Simulation summary

| compound | space group | system | functional | remark | defect formation energy with EF halfway between the VBM and CBM [eV] |
|---|---|---|---|---|---|
| GaVO4 | Cmcm | interstitial O, in the growth that favours it most | r2SCAN with HSE06 band edges | further charges may be stable | 3.05 |
| Na2Ta4O11 | R-3c, no. 167 | V_O, site 36f at 0.03 0.28 0.53, in the growth that favours it most | r2SCAN with HSE06 band edges | further charges may be stable | -0.91 |
| tetragonal BaTiO3 | - | H_i, in the growth that favours it most | r2SCAN with HSE06 band edges | By its imaginary polar vibration the perfect crystal would distort at 0 K, and these numbers are for the undistorted form | 0.38 |
| Hf2TiS6 | C2/m, no. 12 | Al_Hf, in the growth that favours it most | r2SCAN+rVV10 with HSE06 band edges | - | 0.74 |
| alpha-MgAgSb | - | Al_Mg, in the growth that favours it most | r2SCAN with HSE06 band edges | further charges may be stable | 0.96 |
| HfS2 | R-3m, no. 166 | Hf_i, in the growth that favours it most | r2SCAN+rVV10 with HSE06 band edges | further charges may be stable | -3.73 |
| ilmenite-type MgGeO3 | R-3, no. 148 | V_Mg, in the growth that favours it most | r2SCAN with HSE06 band edges | further charges may be stable | 2.00 |
| PtIn6Ge2O9 | Fm-3m, no. 225 | Sn_In, in the growth that favours it most | r2SCAN with HSE06 band edges | further charges may be stable | -0.11 |
| keutschite (AgCu2AsS4) | - | H_i, in the growth that favours it most | r2SCAN with HSE06 band edges | further charges may be stable | 1.63 |
| K3PaSn2S6 | C2/m, no. 12 | V_Pa, in the growth that favours it most | r2SCAN+rVV10 with HSE06 band edges | - | 1.88 |
| Y3ONS2 | C2/m, no. 12 | Mg_Y, site 4i at 0.2 0 0.67, in the growth that favours it most | r2SCAN with HSE06 band edges | further charges may be stable | 1.49 |
| IrSbAs | P21/c | Si on As's site, in the growth that favours it most | r2SCAN with HSE06 band edges | - | 0.30 |
| corundum-type In2O3 | R-3c | Mg on In's site, in the growth that favours it most | r2SCAN with HSE06 band edges | further charges may be stable | 1.63 |